First-principles data

Q: What does r2SCAN+rVV10 shifted to the HSE06 gap give for Cs3Ag3Sb2 [R-3m]?
A: The calculated energy difference ΔE (absorption onset minus band gap) is 0.22 eV, the photon energy hν at the 10 per micron onset of direct absorption is 2.34 eV, the direct optical absorption coefficient α at λ = 589 nm is 2.1 per μm and the limiting efficiency of a 0.5-micrometre-thick solar cell based on the direct absorption spectrum is 19.3 %.

Q: What does HSE06 give for monoclinic BaCaSe$_{4}$Sr$_{2}$ [P2/m]?
A: The unit-cell edge length a is 7.707 Å, the lattice constant b is 4.450 Å and the lattice parameter c is 7.714 Å.